First-principles data

HSE06 gives a H interstitial in scheelite-type scandium vanadate (space group No. 88) a trap level Et − Ev (0/+1) of 2.39 eV and a trap depth Ec − Et (0/+1) of 1.59 eV.

HSE06 gives Ba on B's site in h-BN (space group P63/mmc) a trap level Et − Ev (0/+1) of 1.47 eV, a trap depth Ec − Et (0/+1) of 4.05 eV, a trap level Et − Ev (-1/0) of 2.13 eV and a trap depth Ec − Et (-1/0) of 3.39 eV.

HSE06 gives a Mg vacancy defect in BiMg₂O₂(PO₄) (space group No. 62) (4c site (0.41, 0.25, 0.8)) (remark: further charges may be stable) a trap level Et − Ev (+1/+2) of 0.96 eV, a trap depth Ec − Et (+1/+2) of 4.13 eV, a trap level Et − Ev (-2/+1) of 1.34 eV and a trap depth Ec − Et (-2/+1) of 3.74 eV.

r2SCAN with HSE06 band edges gives O vacancy in La2Ti3O9 (space group C2/m) (site 2c at 0 0 0.5) (remark: further charges may be stable; The perfect crystal gains by a distortion that a defect or a carrier set off in another calculation, so it is probably unstable at 0 K, and these numbers are for the undistorted form) a trap level Et − Ev (+1/+2) of 3.55 eV, a trap depth Ec − Et (+1/+2) of 0.00 eV, a trap level Et − Ev (0/+1) of 3.56 eV and a trap depth Ec − Et (0/+1) of 0.00 eV.

r²SCAN gives Cd on Ga's site next to interstitial H in zinc-blende GaP (space group F-43m) a trap level Et − Ev (-2/0) of 1.66 eV.

HSE06 predicts that a substitutional Al impurity at the Ge site in Ca₂GeO₄ (calcium orthogermanate) (space group No. 62) (remark: further charges may be stable) has a trap level Et − Ev (0/+1) of 0.87 eV, a trap depth Ec − Et (0/+1) of 4.62 eV, a trap level Et − Ev (-1/0) of 1.37 eV and a trap depth Ec − Et (-1/0) of 4.12 eV.

r2SCAN with HSE06 band edges gives W vacancy in YWN3 (space group P21/m) a trap level Et − Ev (-1/0) of 1.99 eV and a trap depth Ec − Et (-1/0) of 0.39 eV.

HSE06 predicts that a substitutional P impurity at the Si site adjacent to a Si vacancy defect in zircon (ZrSiO₄) (remark: P_Si–v_Si(+1) can rearrange into a lower defect; the host may rearrange around P_Si–v_Si(+1); P_Si–v_Si can rearrange into a lower defect) has a trap level Et − Ev (0/+1) of 1.90 eV and a trap depth Ec − Et (0/+1) of 4.55 eV.

HSE06 gives a substitutional Cl impurity at the O site in Nd(SO₄)(OH) (neodymium hydroxide sulfate) (space group No. 14) (4e (0.24, 0.59, 0.04)) (remark: further charges may be stable; 4f levels left out) a trap level Et − Ev (-1/+1) of 4.54 eV and a trap depth Ec − Et (-1/+1) of 2.84 eV.

HSE06 predicts that a substitutional N impurity at the O site in tetragonal perovskite BTO (2c site (0.5, 0, 0.52)) (remark: By its imaginary polar vibration the perfect crystal would distort at 0 K, and these numbers are for the undistorted form) has a trap level Et − Ev (+2/+3) of 1.33 eV and a trap depth Ec − Et (+2/+3) of 2.02 eV.

HSE06 gives Si vacancy in La2SiO5 (space group P21/c) a trap level Et − Ev (+2/+3) of 0.58 eV, a trap depth Ec − Et (+2/+3) of 5.65 eV, a trap level Et − Ev (+1/+2) of 1.49 eV, a trap depth Ec − Et (+1/+2) of 4.74 eV, a trap level Et − Ev (0/+1) of 1.51 eV and a trap depth Ec − Et (0/+1) of 4.72 eV.

r2SCAN with HSE06 band edges predicts that Ho on Mg's site in antifluorite Mg2Sn (space group Fm-3m) (remark: 4f levels left out) has a trap level Et − Ev (0/+1) of 0.14 eV and a trap depth Ec − Et (0/+1) of 0.06 eV.

r2SCAN with HSE06 band edges gives a substitutional S impurity at the O site in o-diphosphorus pentoxide (at (0.08, 0.31, 0.02) on the 16b Wyckoff position) (remark: further charges may be stable) a trap level Et − Ev (+1/+2) of 1.23 eV, a trap depth Ec − Et (+1/+2) of 6.39 eV, a trap level Et − Ev (0/+1) of 1.87 eV and a trap depth Ec − Et (0/+1) of 5.75 eV.

r2SCAN with HSE06 band edges predicts that interstitial Ni in MgO (space group Fm-3m) (remark: further charges may be stable) has a trap level Et − Ev (+1/+2) of 2.06 eV, a trap depth Ec − Et (+1/+2) of 4.48 eV, a trap level Et − Ev (0/+1) of 4.04 eV and a trap depth Ec − Et (0/+1) of 2.50 eV.

HSE06 gives a H interstitial in Ag₂Ga₂TeSe₃ (space group No. 5) a trap level Et − Ev (-1/+1) of 1.13 eV and a trap depth Ec − Et (-1/+1) of 0.23 eV.

r2SCAN with HSE06 band edges gives Li on Ca's site in CaGe4O9 (space group C2) a trap level Et − Ev (-1/0) of 1.60 eV and a trap depth Ec − Et (-1/0) of 3.57 eV.

r2SCAN with HSE06 band edges predicts that N on O's site in wadsleyite (Mg2SiO4) (space group Imma) (site 8h at 0 0.01 0.26) has a trap level Et − Ev (-1/0) of 3.01 eV and a trap depth Ec − Et (-1/0) of 3.62 eV.

r²SCAN predicts that a Nb substitutional on Ga in a-InGaZnO (atomic ratio In:Ga:Zn:O = 14.3:14.3:14.3:57.1) (averaged over sites) (remark: the same calculation in HSE06 failed its lab check; a learned potential made the glass; only 2 of 6 sites gave a value) has a trap level Et − Ev (0/+2) of 2.15 eV.

PBE0 predicts that a substitutional C impurity at the Al site adjacent to a substitutional Ge impurity at the Al site in α-aluminum oxide (space group No. 167) (remark: C_Al–Ge_Al(-4) can rearrange into a lower defect; C_Al–Ge_Al(-4) has rearranged away from the named sites; the host may rearrange around C_Al–Ge_Al(-4); C_Al–Ge_Al(-4) may not be converged; C_Al–Ge_Al(-6) has rearranged away from the named sites; some electrons of C_Al–Ge_Al(-6) may be the host's own; C_Al–Ge_Al(-6) may not be converged) has a trap level Et − Ev (-6/-4) of 7.93 eV.

DD-RSH-CAM predicts that a F vacancy defect in AgC₆F₅ (pentafluorophenylsilver) (space group No. 63) (8g (0.24, 0.16, 0.25)) (remark: further charges may be stable) has a trap level Et − Ev (0/+1) of 0.57 eV, a trap depth Ec − Et (0/+1) of 5.26 eV, a trap level Et − Ev (-1/0) of 4.31 eV and a trap depth Ec − Et (-1/0) of 1.53 eV.

HSE06 gives a Nb vacancy defect in Li₄TaNb₃O₁₂ (space group No. 146) (3a site at (0, 0, 0.86)) (remark: further charges may be stable) a trap level Et − Ev (+2/+3) of 0.76 eV, a trap depth Ec − Et (+2/+3) of 4.35 eV, a trap level Et − Ev (0/+2) of 1.48 eV, a trap depth Ec − Et (0/+2) of 3.64 eV, a trap level Et − Ev (-5/0) of 2.42 eV and a trap depth Ec − Et (-5/0) of 2.69 eV.

HSE06 gives a substitutional C impurity at the Si site adjacent to a substitutional O impurity at the N site in beta-silicon nitride (space group No. 176) (remark: some electrons of C_Si–O_N(-3) may be the host's own; C_Si–O_N(-7) can rearrange into a lower defect; the host may rearrange around C_Si–O_N(-7); C_Si–O_N(-7) may not be converged; some electrons of C_Si–O_N(-7) may be the host's own) a trap level Et − Ev (-7/-3) of 5.55 eV and a trap depth Ec − Et (-7/-3) of 0.22 eV.

HSE06 predicts that C on F's site in Sc2CF2 (space group P-3m1) has a trap level Et − Ev (+2/+3) of 0.90 eV, a trap depth Ec − Et (+2/+3) of 0.96 eV, a trap level Et − Ev (+1/+2) of 0.99 eV and a trap depth Ec − Et (+1/+2) of 0.87 eV.

DD-RSH-CAM predicts that Tm on Ag's site in AgInW2O8 (space group P2/c) (remark: further charges may be stable; 4f levels left out) has a trap level Et − Ev (+1/+2) of 3.20 eV and a trap depth Ec − Et (+1/+2) of 1.51 eV.